compound	space group	case	functional	remark	result
alpha-quartz silicon(IV) oxide	-	vacancy–C complex (V_O–C_O)	HSE06	the host may rearrange around C_O–v_O(+4); C_O–v_O(+4) may not be converged	metastable transition level above valence band (+4/+3) 0.55 eV; metastable transition level below conduction band (+4/+3) 7.23 eV
sapphire (aluminium oxide)	-	Ga–C complex (Ga_Al–C_Al)	HSE06	C_Al–Ga_Al(-1) has rearranged away from the named sites	metastable transition level above valence band (0/-1) 4.77 eV; metastable transition level below conduction band (0/-1) 3.34 eV; metastable transition level above valence band (-1/-2) 6.39 eV; metastable transition level below conduction band (-1/-2) 1.71 eV
HfZrO4	Pc	W on Hf's site, an ordered alloy	r2SCAN	-	metastable transition level above valence band (-1/-2) 4.15 eV
rutile germanium oxide	#136	oxygen divacancy (V_O–V_O)	r2SCAN	v_O–v_O(+4) may not be converged	metastable transition level above valence band (+4/+3) 1.02 eV
c-indium sesquioxide	-	vacancy–Zr complex (V_In–Zr_In)	r2SCAN	the host may rearrange around Zr_In–v_In(+1)	metastable transition level above valence band (+1/0) 1.06 eV
m-hafnium dioxide	-	S–Lu complex (S_O–Lu_Hf)	r2SCAN	Lu_Hf–S_O(+7) may not be converged; a level of Lu_Hf–S_O may be missing	metastable transition level above valence band (+7/+6) 0.49 eV
baddeleyite (zirconium oxide)	-	Sc–Sc complex (Sc_Zr–Sc_Zr)	HSE06	-	metastable transition level above valence band (0/-1) 1.60 eV; metastable transition level below conduction band (0/-1) 3.61 eV; metastable transition level above valence band (-1/-2) 0.94 eV; metastable transition level below conduction band (-1/-2) 4.27 eV
InGaZnO4 (indium gallium zinc oxide)	#10	H–vacancy complex (H_i–V_In), compositionally ordered alloy	HSE06	the host may rearrange around v_In–H_i(+1); the host may rearrange around v_In–H_i(0)	metastable transition level above valence band (+1/0) 1.43 eV; metastable transition level below conduction band (+1/0) 1.55 eV